Calculated properties

Calculations on a missing Mg atom in tetragonal ordered Mg0.5Zn0.5Te (space group I-42d, No. 122) (at the defect's most favorable μ limit) with r2SCAN+rVV10 with HSE06 band edges (remark: further charges may be stable) yield an energy of defect formation with the Fermi level at the gap centre of 0.82 eV. Calculations on rhombohedral Ni4MgO8 (space group R-3m, No. 166) (evaluated at temperature T = 300 K) with r2SCAN+U yield a phonon frequency below which 50% of the heat is carried for a grain size of 100 nm of 146 cm-1 and a phonon frequency below which 90% of the heat is carried for a grain size of 100 nm of 322 cm-1. Calculations on monoclinic Pb3CsBr7 (space group C2/m, No. 12) with r2SCAN+rVV10 yield a closest Pb–Br contact distance of 2.99 angstrom and a closest Cs–Br contact distance of 3.49 angstrom. With r²SCAN, we obtain for Mg5Pd2Ag (space group Pbam) a bare plasma frequency ωpl of 6.10 eV, a √⟨v_F²⟩ of 8.97 ×10⁵ m/s, a product of resistivity and mean free path of 12.6 ×10⁻¹⁶ Ω m², a lowest free-carrier plasma energy of 5.83 eV, a largest principal value of ωp of 6.52 eV and a best-axis ρλ of 11.5 ×10⁻¹⁶ Ω m². Calculations on Y2Ti2O7 (space group P21/c) with r²SCAN yield a shear modulus of elasticity of 39 GPa and a Young's modulus E of 104 GPa. With r²SCAN, we obtain for the (11-20) surface of Sr6CdHf(BO3)6 (space group R-3) a surface energy of 0.93 J/m^2. Calculations on orthorhombic W5Nb (space group Cmmm, No. 65) with r²SCAN yield a hyperbolic spectral bandwidth Δ(ħω) of 0.00 eV and a mean imaginary part of the interband dielectric function from 800 to 2500 nm of 29. Calculations on monoclinic Bi2AgGeTe4 (space group P2/m, No. 10) with r2SCAN+rVV10 yield a ratio of absorption cross-section to particle volume for a small sphere suspended in water at wavelengths of 400 to 700 nm of 7.2 μm²/μm³ and a ratio of absorption cross-section to particle volume for a small sphere suspended in water at wavelengths of 700 to 1350 nm of 2.7 μm²/μm³.